| Crystal | Space group | Theory | Calculated E_gap [eV] |
|---|---|---|---|
| NpHgSr2S5 | Cmc2_1 | HSE06 hybrid DFT | 1.9 |
| CsCu(SO4)2 | P-1 | HSE06 hybrid DFT | 2.2 |
| VI2Br | C2/m | r²SCAN+U+rVV10 | 0.5 |
| WSnBa2S6 | Pmn2_1 | HSE06 hybrid DFT | 0.8 |